Simulation summary

formula, symmetry, method, result
orthorhombic Sc₆FeP₂, Pmc2₁, r²SCAN, Sc 3d partial density of states at the Fermi level per eV per Sc atom 0.66; Fe 3d partial density of states at the Fermi level per eV per Fe atom 0.62; P 3p partial density of states at the Fermi level per eV per P atom 0.072
hexagonal Nd₅Ru₁₉P₁₂, P6̄2m, r²SCAN, Nd 5d partial density of states at the Fermi level per eV per Nd atom 0.38; Ru 4d partial density of states at the Fermi level per eV per Ru atom 0.60; P 3p partial density of states at the Fermi level per eV per P atom 0.13
rhombohedral SrPd₂Au, R3̄m, r²SCAN, Sr 4d partial density of states at the Fermi level per eV per Sr atom 0.14; Pd 4d partial density of states at the Fermi level per eV per Pd atom 0.27; Au 5d partial density of states at the Fermi level per eV per Au atom 0.056
monoclinic Sc₆Sn₂BiTe₃, C2/m, r2SCAN+rVV10, Te 5p partial density of states at the Fermi level per eV per Te atom 0.049
rhombohedral Ca₄RhAu₃, R3̄m, r²SCAN, Ca 3d partial density of states at the Fermi level per eV per Ca atom 0.52; Rh 4d partial density of states at the Fermi level per eV per Rh atom 0.27; Au 5d partial density of states at the Fermi level per eV per Au atom 0.034
orthorhombic Sc₃Pt, Pnma, r²SCAN, Sc 3d partial density of states at the Fermi level per eV per Sc atom 1.13; Pt 5d partial density of states at the Fermi level per eV per Pt atom 0.14
Nb2VS6, C2/m, r2SCAN+rVV10, Nb 4d partial density of states at the Fermi level per eV per Nb atom 0.43; V 3d partial density of states at the Fermi level per eV per V atom 1.63; S 3p partial density of states at the Fermi level per eV per S atom 0.13
tetragonal Ta₈Mo, I4/mmm, r²SCAN, Ta 5d partial density of states at the Fermi level per eV per Ta atom 0.96; Mo 4d partial density of states at the Fermi level per eV per Mo atom 0.76
tetragonal Mg₂NbPt₃, P4/mmm, r²SCAN, Nb 4d partial density of states at the Fermi level per eV per Nb atom 1.02; Pt 5d partial density of states at the Fermi level per eV per Pt atom 0.22
orthorhombic TiGaAl₄, Cmc2₁, r²SCAN, Ti 3d partial density of states at the Fermi level per eV per Ti atom 1.38; Ga 4s partial density of states at the Fermi level per eV per Ga atom 0.039; Ga 4p partial density of states at the Fermi level per eV per Ga atom 0.22; Al 3p partial density of states at the Fermi level per eV per Al atom 0.20
hexagonal Zr₉Mo₄Co, P6₃/mmc, r²SCAN, Zr 4d partial density of states at the Fermi level per eV per Zr atom 0.77; Mo 4d partial density of states at the Fermi level per eV per Mo atom 0.75; Co 3d partial density of states at the Fermi level per eV per Co atom 0.66
trigonal LiMgPd₂In₂, P3̄m1, r²SCAN, Pd 4d partial density of states at the Fermi level per eV per Pd atom 0.17; In 5s partial density of states at the Fermi level per eV per In atom 0.051; In 5p partial density of states at the Fermi level per eV per In atom 0.38
tetragonal Sc₄Ag₃Ga, P4/mmm, r²SCAN, Sc 3d partial density of states at the Fermi level per eV per Sc atom 0.93; Ag 4d partial density of states at the Fermi level per eV per Ag atom 0.077; Ga 4s partial density of states at the Fermi level per eV per Ga atom 0.034; Ga 4p partial density of states at the Fermi level per eV per Ga atom 0.30
tetragonal Zr₂TiRu₅B₂, P4/mbm, r²SCAN, Zr 4d partial density of states at the Fermi level per eV per Zr atom 0.43; Ti 3d partial density of states at the Fermi level per eV per Ti atom 0.40; Ru 4d partial density of states at the Fermi level per eV per Ru atom 0.56; B 2p partial density of states at the Fermi level per eV per B atom 0.17
orthorhombic Y₃Cu₂Ga₇, Cmmm, r²SCAN, Y 4d partial density of states at the Fermi level per eV per Y atom 0.69; Cu 3d partial density of states at the Fermi level per eV per Cu atom 0.13; Ga 4s partial density of states at the Fermi level per eV per Ga atom 0.041; Ga 4p partial density of states at the Fermi level per eV per Ga atom 0.26
orthorhombic MoNi₄Pt₃, Immm, r²SCAN, Mo 4d partial density of states at the Fermi level per eV per Mo atom 1.49; Ni 3d partial density of states at the Fermi level per eV per Ni atom 1.50; Pt 5d partial density of states at the Fermi level per eV per Pt atom 0.61
orthorhombic Li₃MnN₂, Cmcm, r²SCAN, Mn 3d partial density of states at the Fermi level per eV per Mn atom 0.83; N 2p partial density of states at the Fermi level per eV per N atom 0.19
tetragonal Gd₂OsIrP₂O₂, P4̄m2, r²SCAN, Gd 5d partial density of states at the Fermi level per eV per Gd atom 0.093; Gd 4f partial density of states at the Fermi level per eV per Gd atom 0.017; Os 5d partial density of states at the Fermi level per eV per Os atom 0.25; Ir 5d partial density of states at the Fermi level per eV per Ir atom 0.16; P 3p partial density of states at the Fermi level per eV per P atom 0.15; O 2p partial density of states at the Fermi level per eV per O atom 0.021
orthorhombic Sr₂Ni₇P₄, Pmn2₁, r²SCAN, Sr 4d partial density of states at the Fermi level per eV per Sr atom 0.33; Ni 3d partial density of states at the Fermi level per eV per Ni atom 0.68; P 3p partial density of states at the Fermi level per eV per P atom 0.40
orthorhombic Nb₃AuGa₂, Cmmm, r²SCAN, Nb 4d partial density of states at the Fermi level per eV per Nb atom 0.63; Au 5d partial density of states at the Fermi level per eV per Au atom 0.10; Ga 4s partial density of states at the Fermi level per eV per Ga atom 0.012; Ga 4p partial density of states at the Fermi level per eV per Ga atom 0.099
orthorhombic Ca₆AuZn₅, Cmmm, r²SCAN, Ca 3d partial density of states at the Fermi level per eV per Ca atom 0.60; Au 5d partial density of states at the Fermi level per eV per Au atom 0.051; Zn 3d partial density of states at the Fermi level per eV per Zn atom 0.005
orthorhombic Yb₅Si₄, Pnma, r²SCAN, Yb 5d partial density of states at the Fermi level per eV per Yb atom 0.18; Yb 4f partial density of states at the Fermi level per eV per Yb atom 3.62; Si 3p partial density of states at the Fermi level per eV per Si atom 0.17
orthorhombic Y₂Co₅Ge₄, Fmmm, r²SCAN, Y 4d partial density of states at the Fermi level per eV per Y atom 0.51; Co 3d partial density of states at the Fermi level per eV per Co atom 0.45; Ge 4s partial density of states at the Fermi level per eV per Ge atom 0.015; Ge 4p partial density of states at the Fermi level per eV per Ge atom 0.20
monoclinic Eu₃Si₂As₄, P2₁/c, r2SCAN+rVV10, Eu 5d partial density of states at the Fermi level per eV per Eu atom 0.094; Eu 4f partial density of states at the Fermi level per eV per Eu atom 0.86; Si 3p partial density of states at the Fermi level per eV per Si atom 0.020; As 4s partial density of states at the Fermi level per eV per As atom 0.003; As 4p partial density of states at the Fermi level per eV per As atom 0.053